When NbNi$_{3}$ [#166] is calculated with DFT-PBEsol, the unit-cell volume (hexagonal axes, 36 atoms) is 429.0 Å³.
We ran DFT-PBEsol on Hg$_{4}$MnSe$_{2}$Te$_{3}$ [#44] (remark: not the ground state) and found that its volume of the conventional unit cell is 624.0 Å³ and its number of formula units Z is 2.
When 3R-CuCrO$_{2}$ is calculated with r²SCAN+rVV10, the unit-cell volume (hexagonal axes) is 128.4 Å³, the number of atoms in the cell is 12 and the volume per atom is 10.70 Å³.
When GeVN$_{2}$F$_{2}$ [#6] is calculated with DFT-PBEsol, the volume of the unit cell (6 atoms) is 69.49 Å³ and the volume per atom is 11.58 Å³.
We ran B3LYP on IrGe [#62] and found that its cell volume (Z = 4) is 130.6 Å³.
We ran DFT-PBEsol on Ra2LaOsO6 [Fm-3m] (remark: not the ground state) and found that its cell volume (40 atoms) is 637.7 Å³ and its volume per atom is 15.94 Å³.
We ran LAK on CoB [#62] and found that its unit cell volume (Z = 4) is 63.44 Å³.
When CsRbH$_{2}$Br$_{3}$Cl [#5] is calculated with PET-OMat-S (machine-learned potential), the unit-cell volume is 542.6 Å³, the number of atoms in the cell is 16 and the volume per atom is 33.91 Å³.
When Ta$_{2}$Mo [#129] is calculated with DFT-r2SCAN, the cell volume V (Z = 2) is 103.2 Å³.
We ran DFT-r2SCAN on Ca4Al6O13 [I-43m] and found that its unit-cell volume is 679.9 Å³ and its number of atoms in the cell is 46.
When Pt$_{2}$HgSn$_{4}$ [#166] is calculated with DFT-r2SCAN, the volume of the conventional unit cell (hexagonal axes) is 491.6 Å³, the number of atoms in the cell is 21 and the volume per atom is 23.41 Å³.
We ran DFT-HSE06 on MgMnZn [#129] and found that its volume of the conventional unit cell is 89.58 Å³ and its number of atoms in the cell is 6.
When Ge4PbC3 [P3m1] is calculated with DFT (LDA), the cell volume V (8 atoms) is 123.0 Å³ and the volume per atom is 15.38 Å³.
When ordered Mg$_{0.25}$Cd$_{0.5}$Hg$_{0.25}$Te [#8] is calculated with DFT-r2SCAN, the unit-cell volume is 559.6 Å³ and the number of atoms in the cell is 16.
When Sc$_{5}$InGaN$_{7}$ [#160] is calculated with DFT-PBEsol, the volume of the unit cell (hexagonal axes) is 467.7 Å³ and the number of atoms in the cell is 42.
We ran WC on Hf$_{3}$VO$_{8}$ [#12] and found that its cell volume V (Z = 2) is 281.5 Å³.